First-principles data

Task: estimate the MACE-MPA-0 (machine-learned potential) result for CuCaO2 (P4/mmm).
Answer: cell volume V 48.39 Å³ and number of formula units Z 1

Task: estimate the DFT-PBEsol result for ferroelectric NaNO2.
Answer: cell volume V 106.1 Å³, number of atoms in the cell 8 and volume per atom 13.27 Å³

Q: What does DFT-r2SCAN give for HfCrAgSe4 (Imma)?
A: The cell volume V (28 atoms) is 660.2 Å³.

Task: estimate the BEEF-vdW result for Bi2AuRb2Cs3 (R-3m).
Answer: cell volume V (hexagonal axes, Z = 3) 1191 Å³

Q: What does MACE-MPA-0 (machine-learned potential) give for PtNiMnFe (P4/mmm)?
A: The cell volume V (Z = 2) is 106.0 Å³.

Q: What does DFT-r2SCAN give for CoRb2F4 (I4/mmm)?
A: The cell volume V is 233.9 Å³ and the number of atoms in the cell is 14.

Q: What does r2SCAN+rVV10 give for CsCu2ICl2 (P21/m)?
A: The cell volume V (12 atoms) is 330.0 Å³.

Task: estimate the DFT-PBEsol result for CuPtNb2 (C2/m).
Answer: cell volume V (Z = 2) 121.9 Å³

Q: What does DFT-PBEsol give for Ga3InAs3P (R3m)?
A: The cell volume V (hexagonal axes) is 560.8 Å³ and the number of formula units Z is 3.

Task: estimate the r2SCAN+rVV10 result for Ge3C3Sb2 (P3m1).
Answer: cell volume V 341.9 Å³ and number of atoms in the cell 16

Task: estimate the DFT-PBEsol result for Li3PSSe3 (Cm).
Answer: cell volume V 344.7 Å³, number of atoms in the cell 16 and volume per atom 21.54 Å³

Task: estimate the DFT-r2SCAN result for AuIrV5Nb (Pmm2).
Answer: cell volume V 115.4 Å³ and number of formula units Z 1